[HSE06] NaLaAg2(BO3)2 in P21/c: volume of the unit cell (48 atoms) = 633.1 Å³, volume per atom = 13.19 Å³
[PET-MAD-S 1.6 (machine-learned potential)] tetragonal BaZnGa2Ge in I-4m2: volume of the unit cell (Z = 2) = 220.2 Å³
[r²SCAN+rVV10] tetragonal Ru4Ni5 in I4/mmm: volume of the unit cell = 212.6 Å³, number of atoms in the cell = 18, volume per atom = 11.81 Å³
[LDA] Hf3GeO8 in P-43m: volume of the unit cell (12 atoms) = 123.6 Å³, volume per atom = 10.30 Å³
[BLYP+D3(BJ)] hexagonal LaFI2 in P63/mmc: volume of the unit cell (Z = 2) = 243.5 Å³
[PBEsol] orthorhombic MnZn3Te2Se2 in Cmm2 (remark: not the ground state): volume of the unit cell (16 atoms) = 396.4 Å³
[r2SCAN] tetragonal LiBa2UO4N in P4/mmm: volume of the unit cell (9 atoms) = 147.2 Å³, volume per atom = 16.36 Å³
[r2SCAN] tetragonal Pd2AuZn in P4/mmm: volume of the unit cell (Z = 1) = 60.96 Å³
[r2SCAN] tetragonal Lu2Fe2Ga11 in I4/mmm: volume of the unit cell = 499.8 Å³, number of atoms in the cell = 30, volume per atom = 16.66 Å³
[bond-order (force field)] Cd4Te3Se in P-43m: volume of the unit cell (8 atoms) = 258.5 Å³, volume per atom = 32.31 Å³
[r2SCAN] hexagonal In2AgCu in P-6m2: volume of the unit cell = 76.87 Å³, number of atoms in the cell = 4
[r²SCAN+U] 6H-BaFeO3: volume of the unit cell = 385.2 Å³, number of formula units Z = 6, volume per atom = 12.84 Å³